C2H3K2O5P in P21/c | r2SCAN+rVV10 | B/G ratio: 1.90 | longitudinal speed of sound: 4.46 km s⁻¹ | speed of sound (transverse waves): 2.48 km s⁻¹ | mean sound speed: 2.76 km s⁻¹ | T_Debye: 359 K | theoretical minimum κL: 1.0 W/(m K)
Ba4 Sn1 Te5 in I4, no. 79 | r2SCAN+rVV10 | Ba RMS displacement per axis at 0 K: 0.042 angstrom | Sn RMS displacement per axis at 0 K: 0.053 angstrom | Te RMS displacement per axis at 0 K: 0.044 angstrom
GdCu2Zn3 in P6/mmm | r²SCAN | Re(ε) at 633 nm: -9.3 | optical dielectric constant (imaginary part, 633 nm): 13
Bi2 S2 Se1 in R-3m, no. 166 | LDA (VWN) | calculated minimum vertical band gap: 0.656 eV
Sn1 Te1 in Pnma, no. 62 | HSE06 | calculated minimum vertical band gap: 0.988 eV; vs experimental value: Sn1 Te1 (Fm-3m): band gap 0.18 eV
ZrNiSi4 in R-3m, on the lattice of TiNiSi4 | PBEsol | density of states within about 0.2 eV of the Fermi energy: 0.244 states/eV per atom
LaCuSi in P63/mmc, (10-12) surface, ending in CuSi over 2 La | r²SCAN | shift of the outer Cu atoms toward the vacuum, relative to the slab midplane: -0.24 angstrom | shift of the outer Si atoms toward the vacuum, relative to the slab midplane: -0.26 angstrom
C3H4N6O in P2_1/c, no. 14 | r2SCAN+rVV10 | first-neighbor distance r(C–H): 1.09 angstrom | first-neighbor distance r(O–N): 1.23 angstrom | NN N–N separation: 1.30 angstrom | first-neighbor distance r(C–N): 1.31 angstrom